{"formula": "WVSi4", "sg": "P4/mmm", "xc": "DFT (PBE)", "volume of the unit cell [Å³]": 79.63, "number of formula units Z": 1}
{"formula": "tetragonal La1 Sr4 Zn1", "sg": "P4/mmm", "xc": "WC", "volume of the unit cell [Å³]": 229.2, "number of atoms in the cell": 6, "volume per atom [Å³]": 38.20}
{"formula": "cubic Cr4 Cu1 Te8 Zn1", "sg": "F4̄3m", "xc": "r2SCAN+rVV10", "volume of the unit cell [Å³]": 1421, "number of atoms in the cell": 56}
{"formula": "hexagonal Re4 Sc1 U1", "sg": "P6₃mc", "xc": "DFT (PBEsol)", "volume of the unit cell (12 atoms) [Å³]": 208.7}
{"formula": "monoclinic Mg1 Se6 Y5", "sg": "C2/m", "xc": "DFT (r2SCAN)", "volume of the unit cell (24 atoms) [Å³]": 561.6}
{"formula": "2H-VTe2", "sg": "P63/mmc", "xc": "vdW-DF2", "volume of the unit cell [Å³]": 179.2, "number of atoms in the cell": 6}
{"formula": "orthorhombic Ce1 Ge2 Pd1", "sg": "Cmcm", "xc": "DFT (r2SCAN)", "volume of the unit cell (Z = 4) [Å³]": 331.2, "volume per atom [Å³]": 20.70}
{"formula": "cubic K3 P1", "sg": "Fm3̄m", "xc": "SevenNet-l3i5 (machine-learned potential)", "volume of the unit cell (16 atoms) [Å³]": 510.9}
{"formula": "NiAl7", "sg": "Fm-3m", "xc": "PET-OMat-S (machine-learned potential)", "volume of the unit cell [Å³]": 487.5, "number of formula units Z": 4}
{"formula": "cubic Ag4 Cd3 Sc1", "sg": "Im3̄m", "xc": "DFT (PBE)", "volume of the unit cell [Å³]": 315.0, "number of atoms in the cell": 16}
{"formula": "Al8Te3Se", "sg": "Amm2", "xc": "DFT (PBEsol)", "volume of the unit cell [Å³]": 512.9, "number of formula units Z": 2, "volume per atom [Å³]": 21.37}
{"formula": "orthorhombic In2 O4 Pb1", "sg": "Ama2", "xc": "DFT (PBEsol)", "volume of the unit cell (28 atoms) [Å³]": 510.5}
{"formula": "tetragonal Ba2 Nb1 O6 Sn1", "sg": "P4/mmm", "xc": "MACE-MPA-0 (machine-learned potential)", "volume of the unit cell [Å³]": 147.7, "number of formula units Z": 1}
{"formula": "trigonal ordered Mg₀.₂Cd₀.₈Te", "sg": "P3m1", "xc": "r2SCAN+rVV10", "volume of the unit cell (20 atoms) [Å³]": 688.2}
{"formula": "hexagonal Ag1 Zn1 Zr1", "sg": "P6̄m2", "xc": "hybrid DFT (HSE06)", "volume of the unit cell [Å³]": 53.86, "number of atoms in the cell": 3}
{"formula": "monoclinic Au1 Cr1 Mg2", "sg": "C2/m", "xc": "DFT (r2SCAN)", "volume of the unit cell [Å³]": 306.2, "number of formula units Z": 4}
{"formula": "tetragonal Cu6 Sc1 Si2", "sg": "P4/mmm", "xc": "DFT (r2SCAN)", "volume of the unit cell [Å³]": 118.7, "number of formula units Z": 1}
{"formula": "MgCdSi2As4", "sg": "I-4", "xc": "DFT (r2SCAN)", "volume of the unit cell [Å³]": 378.4, "number of formula units Z": 2}
{"formula": "cubic Fe1 Ni7", "sg": "Fm3̄m", "xc": "BEEF-vdW", "volume of the unit cell [Å³]": 356.8, "number of atoms in the cell": 32}
{"formula": "cubic La1 O6 Sb1 Sr2", "sg": "Pn3̄", "xc": "DFT (r2SCAN)", "volume of the unit cell (Z = 4) [Å³]": 613.2, "volume per atom [Å³]": 15.33}
{"formula": "trigonal B3 Be1 Li1 Mo1", "sg": "P3m1", "xc": "DFT (r2SCAN)", "volume of the unit cell [Å³]": 57.78, "number of atoms in the cell": 6}
{"formula": "cinnabar-type HgSe", "sg": "P3₁21", "xc": "DFT (r2SCAN)", "volume of the unit cell [Å³]": 167.1, "number of atoms in the cell": 6}
{"formula": "monoclinic Pt2 Y5", "sg": "C2/c", "xc": "DFT (r2SCAN)", "volume of the unit cell (Z = 4) [Å³]": 764.4, "volume per atom [Å³]": 27.30}
{"formula": "triclinic Au1 S24 Sc23 Se24", "sg": "P1", "xc": "DFT (r2SCAN)", "volume of the unit cell [Å³]": 1562, "number of formula units Z": 1}
{"formula": "Ba3Au2P4", "sg": "C2/m", "xc": "hybrid DFT (HSE06)", "volume of the unit cell (Z = 2) [Å³]": 447.3}
{"formula": "orthorhombic Au1 Sc2", "sg": "Pnma", "xc": "DFT (r2SCAN)", "volume of the unit cell (Z = 4) [Å³]": 255.1}
{"formula": "monoclinic In3 Pt7", "sg": "C2/m", "xc": "DFT (PBEsol)", "volume of the unit cell [Å³]": 324.2, "number of formula units Z": 2}
{"formula": "monoclinic As8 Mo1 Nb2 Ta1", "sg": "Pm", "xc": "DFT (r2SCAN)", "volume of the unit cell [Å³]": 214.6, "number of formula units Z": 1}
{"formula": "orthorhombic Fr1 Li1 Se1 Te1 Zn1", "sg": "C222₁", "xc": "r2SCAN+SOC", "volume of the unit cell (20 atoms) [Å³]": 596.2}
{"formula": "hexagonal Ga1 N1", "sg": "P6₃/mmc", "xc": "revTPSS", "volume of the unit cell [Å³]": 38.75, "number of formula units Z": 2}
{"formula": "trigonal As1 C1 Nb1 Ta1", "sg": "P3̄m1", "xc": "DFT (r2SCAN)", "volume of the unit cell (Z = 2) [Å³]": 114.3, "volume per atom [Å³]": 14.29}
{"formula": "ZnTe", "sg": "F-43m", "xc": "PW91", "volume of the unit cell [Å³]": 233.1, "number of atoms in the cell": 8}